Computed values

## orthorhombic NdCrS3 in Pnma
r2SCAN results
root-mean-square displacement of sulfur atoms along a at 298 K: 0.078 angstrom
root mean square displacement (RMSD) of S along the crystallographic b axis at 298 K: 0.075 angstrom
rms thermal displacement of S atoms parallel to c at 298 K: 0.076 angstrom

## rhombohedral ordered MgTe0.5S0.5 in R3m
r2SCAN+rVV10 results
rms thermal displacement of Mg atoms parallel to c at 298 K: 0.125 angstrom
rms vibrational amplitude of magnesium in a direction perpendicular to c at 298 K: 0.130 angstrom
rms thermal displacement of Te atoms parallel to c at 298 K: 0.120 angstrom
rms vibrational amplitude of tellurium in a direction perpendicular to c at 298 K: 0.126 angstrom
rms thermal displacement of S atoms parallel to c at 298 K: 0.114 angstrom
rms vibrational amplitude of sulfur in a direction perpendicular to c at 298 K: 0.115 angstrom

## monoclinic SrWN3 in C2/m
r2SCAN results
root-mean-square displacement of nitrogen atoms along a at 298 K: 0.091 angstrom
root mean square displacement (RMSD) of N along the crystallographic b axis at 298 K: 0.080 angstrom
rms thermal displacement of N atoms parallel to c at 298 K: 0.085 angstrom

## rhombohedral NiCr2GeO6 in R3
r2SCAN+U results
rms thermal displacement of Ni atoms parallel to c at 298 K: 0.064 angstrom
rms vibrational amplitude of nickel in a direction perpendicular to c at 298 K: 0.058 angstrom
rms thermal displacement of Cr atoms parallel to c at 298 K: 0.053 angstrom
rms vibrational amplitude of chromium in a direction perpendicular to c at 298 K: 0.051 angstrom
rms thermal displacement of Ge atoms parallel to c at 298 K: 0.053 angstrom
rms vibrational amplitude of germanium in a direction perpendicular to c at 298 K: 0.051 angstrom

## ErCu3O2(SeO3)2Cl francisite
r2SCAN results
root-mean-square displacement of selenium atoms along a at 298 K: 0.084 angstrom
root mean square displacement (RMSD) of Se along the crystallographic b axis at 298 K: 0.081 angstrom
rms thermal displacement of Se atoms parallel to c at 298 K: 0.078 angstrom
root-mean-square displacement of chlorine atoms along a at 298 K: 0.239 angstrom
root mean square displacement (RMSD) of Cl along the crystallographic b axis at 298 K: 0.194 angstrom
rms thermal displacement of Cl atoms parallel to c at 298 K: 0.131 angstrom

## orthorhombic NbVP in Pnma
r2SCAN results
root-mean-square displacement of phosphorus atoms along a at 298 K: 0.061 angstrom
root mean square displacement (RMSD) of P along the crystallographic b axis at 298 K: 0.057 angstrom
rms thermal displacement of P atoms parallel to c at 298 K: 0.065 angstrom

## monoclinic Rb2SrP2O6 in C2/m
r2SCAN results
root-mean-square displacement of phosphorus atoms along a at 298 K: 0.083 angstrom
root mean square displacement (RMSD) of P along the crystallographic b axis at 298 K: 0.084 angstrom
rms thermal displacement of P atoms parallel to c at 298 K: 0.080 angstrom
root-mean-square displacement of oxygen atoms along a at 298 K: 0.118 angstrom
root mean square displacement (RMSD) of O along the crystallographic b axis at 298 K: 0.119 angstrom
rms thermal displacement of O atoms parallel to c at 298 K: 0.128 angstrom

## tetragonal Sr3Fe2O5Cl2 in I4/mmm
r2SCAN+U results
rms thermal displacement of Sr atoms parallel to c at 298 K: 0.108 angstrom
rms vibrational amplitude of strontium in a direction perpendicular to c at 298 K: 0.087 angstrom
rms thermal displacement of Fe atoms parallel to c at 298 K: 0.073 angstrom
rms vibrational amplitude of iron in a direction perpendicular to c at 298 K: 0.069 angstrom
rms thermal displacement of O atoms parallel to c at 298 K: 0.111 angstrom
rms vibrational amplitude of oxygen in a direction perpendicular to c at 298 K: 0.094 angstrom

## rhombohedral ordered ScSe0.2S0.8 in R-3m
r2SCAN results
rms thermal displacement of Sc atoms parallel to c at 298 K: 0.091 angstrom
rms vibrational amplitude of scandium in a direction perpendicular to c at 298 K: 0.093 angstrom
rms thermal displacement of Se atoms parallel to c at 298 K: 0.076 angstrom
rms vibrational amplitude of selenium in a direction perpendicular to c at 298 K: 0.078 angstrom
rms thermal displacement of S atoms parallel to c at 298 K: 0.077 angstrom
rms vibrational amplitude of sulfur in a direction perpendicular to c at 298 K: 0.076 angstrom

## DyMoO4F in P21/c
r2SCAN results
root-mean-square displacement of oxygen atoms along a at 298 K: 0.107 angstrom
root mean square displacement (RMSD) of O along the crystallographic b axis at 298 K: 0.103 angstrom
rms thermal displacement of O atoms parallel to c at 298 K: 0.103 angstrom
root-mean-square displacement of fluorine atoms along a at 298 K: 0.109 angstrom
root mean square displacement (RMSD) of F along the crystallographic b axis at 298 K: 0.099 angstrom
rms thermal displacement of F atoms parallel to c at 298 K: 0.095 angstrom

## orthorhombic SrMgSi2 in Pnma
r2SCAN results
root-mean-square displacement of strontium atoms along a at 298 K: 0.088 angstrom
root mean square displacement (RMSD) of Sr along the crystallographic b axis at 298 K: 0.093 angstrom
rms thermal displacement of Sr atoms parallel to c at 298 K: 0.092 angstrom
root-mean-square displacement of magnesium atoms along a at 298 K: 0.102 angstrom
root mean square displacement (RMSD) of Mg along the crystallographic b axis at 298 K: 0.092 angstrom
rms thermal displacement of Mg atoms parallel to c at 298 K: 0.091 angstrom

## Ba2CaB6O12 in R-3
r2SCAN results
rms thermal displacement of O atoms parallel to c at 298 K: 0.155 angstrom
rms vibrational amplitude of oxygen in a direction perpendicular to c at 298 K: 0.087 angstrom

## Ag3SnP7 in P21/m
r2SCAN results
root-mean-square displacement of phosphorus atoms along a at 298 K: 0.086 angstrom
root mean square displacement (RMSD) of P along the crystallographic b axis at 298 K: 0.084 angstrom
rms thermal displacement of P atoms parallel to c at 298 K: 0.086 angstrom

## rhombohedral ordered Mg2Ge0.5Si0.5 in R-3m
r2SCAN results
rms thermal displacement of Mg atoms parallel to c at 298 K: 0.098 angstrom
rms vibrational amplitude of magnesium in a direction perpendicular to c at 298 K: 0.098 angstrom
rms thermal displacement of Ge atoms parallel to c at 298 K: 0.082 angstrom
rms vibrational amplitude of germanium in a direction perpendicular to c at 298 K: 0.082 angstrom
rms thermal displacement of Si atoms parallel to c at 298 K: 0.083 angstrom
rms vibrational amplitude of silicon in a direction perpendicular to c at 298 K: 0.083 angstrom

## B11 TiAu
r2SCAN results
rms thermal displacement of Ti atoms parallel to c at 298 K: 0.069 angstrom
rms vibrational amplitude of titanium in a direction perpendicular to c at 298 K: 0.071 angstrom
rms thermal displacement of Au atoms parallel to c at 298 K: 0.072 angstrom
rms vibrational amplitude of gold in a direction perpendicular to c at 298 K: 0.079 angstrom

## orthorhombic TaPt2 in Cmcm
r2SCAN results
root-mean-square displacement of tantalum atoms along a at 298 K: 0.057 angstrom
root mean square displacement (RMSD) of Ta along the crystallographic b axis at 298 K: 0.062 angstrom
rms thermal displacement of Ta atoms parallel to c at 298 K: 0.063 angstrom
root-mean-square displacement of platinum atoms along a at 298 K: 0.060 angstrom
root mean square displacement (RMSD) of Pt along the crystallographic b axis at 298 K: 0.078 angstrom
rms thermal displacement of Pt atoms parallel to c at 298 K: 0.084 angstrom